First-principles data

Task: estimate the G₀W₀@r²SCAN (with r²SCAN's spin-orbit coupling added) result for HfB₂O₅ (#14).
Answer: calculated smallest direct gap from G0W0 with spin-orbit coupling 7.29 eV and calculated Eg,dir − Eg (G0W0+SOC) 0.12 eV

Task: estimate the G₀W₀@r²SCAN (with r²SCAN's spin-orbit coupling added) result for strontium hexafluorogermanate (#148).
Answer: calculated smallest direct gap from G0W0 with spin-orbit coupling 10.98 eV and calculated Eg,dir − Eg (G0W0+SOC) 0.00 eV

Task: estimate the G₀W₀@r²SCAN (with r²SCAN's spin-orbit coupling added) result for wurtzite magnesium telluride.
Answer: calculated smallest direct gap from G0W0 with spin-orbit coupling 3.88 eV and calculated Eg,dir − Eg (G0W0+SOC) 0.00 eV

Q: What does G₀W₀@r²SCAN (with r²SCAN's spin-orbit coupling added) give for LiCsO (#14)?
A: The calculated smallest direct gap from G0W0 with spin-orbit coupling is 4.53 eV and the calculated Eg,dir − Eg (G0W0+SOC) is 0.00 eV.